Computed values

ordered NiGe0.5Si0.5 (space group Pmn2_1, no. 31) was studied in r²SCAN, where its electron-phonon coupling constant λ equals 0.233 and its electron mean free path at 300 K equals 13.01 nm.